Computed values

With r2SCAN, we obtain for Li4EuN2 (I41/amd) a spin polarisation of current of 1 %.
Calculations on Ag5MnCl12 (C2/m) with r²SCAN+rVV10 yield a spin polarisation of current of 80 %.
Calculations on Eu3Ga2P4 (C2/c) with r2SCAN yield a spin polarisation of current of 100 %.
With r²SCAN+U, we obtain for Rb5Ce2Br12 (C2/m) a spin polarisation of current of 100 %.